Q: What does PBE+D3(BJ) give for HfSSe (C2/m)?
A: The volume of the unit cell is 276.5 Å³ and the number of formula units Z is 4.

Q: What does DFT (r2SCAN) give for YBi2AlO6 (R3)?
A: The volume of the unit cell (hexagonal axes, Z = 3) is 405.3 Å³.

Q: What does DFT (r2SCAN) give for NiAs-type PtSn (P63/mmc)?
A: The volume of the unit cell is 81.41 Å³ and the number of atoms in the cell is 4.

Task: estimate the DFT-PBEsol result for rhombohedral Co3IrSi4 (#146).
Answer: volume of the unit cell (hexagonal axes, 24 atoms) 270.5 Å³